First-principles data

DFT-PBEsol run on Ga2TeSe (space group P4mm) finished: θD from elastic constants = 201.2 K
r²SCAN+U run on Ca3Mn2O7 (space group Cmc21) finished: zz component of the Mn electric-field-gradient tensor in its principal axis system = -1.43 ×10²¹ V/m², EFG asymmetry parameter η at the Mn site = 0.10, magnitude of CQ(Mn) = 11.4 MHz, position of the highest-frequency peak in the manganese NQR spectrum = 3.43 MHz
r²SCAN+rVV10 run on GaSi2Sb (space group R-3m) finished: net spin moment = 0.00 μB per atom
DFT-PBEsol run on Ca2RuIrO6 (space group C2/m) (remark: doubtful) finished: alloy formation enthalpy from the Cmcm parent compounds CaIrO3 and CaRuO3 = 1.668 meV/atom
strained cells' levels (r²SCAN, without spin-orbit coupling) run on LaAsSe (space group Pnma), temperature: 600, bands: hse06, carriers: electrons, doping: 19 finished: electron deformation potential = 3.1 eV
DFT-r2SCAN run on Ca6IrAu (space group P-31c) finished: Fermi-level DOS including spin-orbit effects = 0.63 per eV per atom
DFT-HSE06 run on silver hexaselenohypodiphosphate (space group P212121), substitutional oxygen on the selenium site, Wyckoff position 4a (0.24, 0.2, 0.79) finished: transition level ε(0/2-) measured from the VBM = 1.49 eV, transition level ε(0/2-) measured down from the CBM = 0.38 eV
WC run on SrPbN2 (space group I-42d) finished: lowest zone-center optical phonon frequency (negative if imaginary) = 99.78 1/cm